[r²SCAN+rVV10] C32H26CoF6N4O6 (space group P-1): calculated E_gap = 1.34 eV